DFT results

La2MnZnAs2O2 in P-4m2 by r²SCAN => specific heat at constant volume at 298 K 0.313 J g⁻¹ K⁻¹
Sr4ZnN in C2/m, No. 12 by r²SCAN+rVV10 => mean Bader basin volume V_Bader of Sr 35.5 Å³, mean Bader basin volume V_Bader of Zn 45.5 Å³, mean Bader basin volume V_Bader of N 23.7 Å³
IrCu7Zn4 in P-1, No. 2 by r²SCAN => product of resistivity and electron mean free path along the least favourable axis 19.4 ×10⁻¹⁶ Ω m²
Ge4SbTe5 in Immm by r²SCAN+rVV10 => free-carrier plasma frequency 4.32 eV, RMS Fermi velocity 6.80 ×10⁵ m/s, ρλ 20.1 ×10⁻¹⁶ Ω m², minimum unscreened plasma frequency 4.21 eV, ħω_p (max) 4.47 eV, ρλ along the most favorable axis 18.9 ×10⁻¹⁶ Ω m²
PdZrF6 in R-3, No. 148 by GW (G0W0@r²SCAN) => calculated smallest direct gap 5.52 eV, quasiparticle renormalization factor Z at the VBM 0.76, spectral weight of the quasiparticle peak at the CBM 0.74
Mg8Pt in I4/mmm, No. 139 by r²SCAN => density of states at the Fermi energy including spin-orbit interaction 0.32 per eV per atom, SOC-corrected cohesive energy 2.29 eV per atom
Zr3Ti3NiSb2 in P-62m, No. 189 by r²SCAN => PDOS(EF) of zirconium 4d orbitals per eV per atom of Zr 0.67, PDOS(EF) of titanium 3d orbitals per eV per atom of Ti 0.72, PDOS(EF) of nickel 3d orbitals per eV per atom of Ni 0.38, PDOS(EF) of antimony 5s orbitals per eV per atom of Sb 0.005, PDOS(EF) of antimony 5p orbitals per eV per atom of Sb 0.044
Mn3Si2Te6 in P-31c, No. 163 by r²SCAN+rVV10 and HSE06 => ωLO,max 367 cm⁻¹
ZrNbSb in Pnma, No. 62 by r²SCAN => spectral reflectance R(λ) at 450 nm 48 %, spectral reflectance R(λ) at 550 nm 51 %, spectral reflectance R(λ) at 633 nm 54 %, spectral reflectance R(λ) at 650 nm 54 %
MgLaSn in P4/nmm, No. 129 by HSE06 (remark: doubtful: it includes the strain energy of another functional's geometry) => ΔEf -0.69 eV per atom
Y2SiS5 in P21/c, No. 14 by r²SCAN shifted to the HSE06 gap => refractive index (589 nm, nearly ⊥ ab plane) 2.59, principal refractive index at 589 nm (7° from a) 2.65, nb(589 nm) 2.69
Cu2MnGaSe4 in I-42m, No. 121 by r²SCAN => F_vib(50 K) 27 meV/atom, F_vib(100 K) 22 meV/atom, F_vib(200 K) 0.0 meV/atom, F_vib(298 K) -33 meV/atom, F_vib(600 K) -177 meV/atom, F_vib(1000 K) -429 meV/atom
TiVSn2S8 in P2/m, No. 10, +2% (001) biaxial strain by r²SCAN+D3(BJ) => density of electronic states g(E) within roughly 0.4 eV on either side of the Fermi level 0.280 states/eV per atom, spin polarization near EF 58.69 %, maximum local spin moment 1.146 Bohr magnetons, strain energy 4.185 meV/atom, mean in-plane stress σ∥ (positive = tensile) 1.645 GPa
YMgTiS4 in Imma, No. 74 by r²SCAN => electron effective mass me* along the c direction 0.70 m0, b-axis electron effective mass 0.83 m0, electron effective mass along a 0.88 m0
Sc5Co4Ga in P4/mmm, No. 123 by r²SCAN => d ln M/d ln V 1.85, modulus of hydrostatic compression 95.3 GPa
Cd3PCl3 in P-3m1, No. 164 by r²SCAN+rVV10 => closest Cd–P contact distance 2.44 angstrom, closest Cd–Cl contact distance 2.61 angstrom
diamond cubic Si in Fd-3m, No. 227, F_i–S_Si complex by HSE06 => binding energy (positive if bound) for Fermi level at the valence band maximum 0.51 eV, binding energy (positive if bound) for Fermi level in the middle of the gap 1.62 eV, binding energy (positive if bound) for Fermi level at the conduction band minimum 1.34 eV, binding energy (positive if bound) for neutral pair from neutral constituents 2.02 eV
GaAsP (P content 50%)/Hg0.125Zn0.875S0.6875Se0.3125 heterostructure on a (110) AlP0.875Sb0.125 substrate by HSE06 + spin-orbit coupling => valence band offset (GaAs0.5P0.5 relative to Hg0.125Zn0.875S0.6875Se0.3125) 0.891 eV, calculated band gap of GaAs0.5P0.5 1.997 eV, calculated band gap of Hg0.125Zn0.875S0.6875Se0.3125 2.348 eV
Ba2PdGa4Ge3 in P-4m2, No. 115 by r²SCAN => calculated band-gap energy 0.00 eV
LiLaCd2O4 in Cmcm, No. 63 by r²SCAN shifted to the HSE06 gap => n (E ∥ a, λ = 589 nm) 2.20, nb(589 nm) 2.13, n (E ∥ c, λ = 589 nm) 2.13
MnV3O8 in Cm, No. 8, at T = 300 K by r²SCAN+U => κ_lat 4.6 W/m-K, κ_lat without phonon-isotope scattering 4.6 W/m-K, κph with boundary scattering for 100 nm grains 3.3 W/m-K, thermal diffusivity of the lattice 1.7 mm²/s, CV/V 2.70 MJ/(m³ K), heat-capacity-weighted relative anharmonic linewidth (% of phonon frequency) 3.3
NaLiHfF6 in P-31c, No. 163 by r²SCAN => hull distance 35 meV/atom, E_coh per atom 5.24 eV per atom, ρ 4.56 g/cm3, spin-orbit-corrected formation energy per atom -3.651 eV per atom
Cs4CaPu3O12 in R-3, No. 148 by r²SCAN+U => net spin moment 0.30 μ_B/atom
NiPd(BO3)2 in R-3 by r²SCAN+U and HSE06 => static k value 8.5
Ba2NiO4 in I4/mmm by r²SCAN+U => bulk modulus B 94 GPa
Ba3Fe2O5Br2 in I213, No. 199 by r²SCAN+U (remark: has imaginary modes) => wavenumber of the most imaginary phonon mode -19 cm⁻¹, upper limit of the phonon spectrum 762 cm⁻¹
Na2ZnU2(C2O4)6·4H2O in P-1, No. 2 by r²SCAN+U => K/μ 2.14, speed of longitudinal sound waves 4.53 km/s, S-wave velocity VS 2.43 km/s, Debye velocity 2.72 km/s, Debye temperature 363 K, κL,min 1.1 W/m-K
SrNi2In3 in Cmcm by r²SCAN => volume per atom 21.2 Å^3/atom
KErO2 in R-3m, No. 166, K_i center by r²SCAN with HSE06 band edges (remark: further charges may be stable) => number of unpaired electrons (q = +1) 0.00, number of unpaired electrons (q = 0) 1
Fe3Al2Si in P-3m1, No. 164 by r²SCAN => product of resistivity and electron mean free path along the least favourable axis 16.0 ×10⁻¹⁶ Ω m²
Sr2GaNbO6 in I4/m, No. 87, Pr_Sr center, at the allowed chemical potentials that minimize its formation energy by r²SCAN with HSE06 band edges (remark: further charges may be stable) => defect formation energy at the valence band maximum (q = +1) -3.38 eV
Zr3Zn4Ga2 in C2/m, No. 12 by r²SCAN => Ga 4p PDOS per atom integrated over occupied states 3.0, normalized first moment of the occupied Ga 4p projected density of states about EF -2.74 eV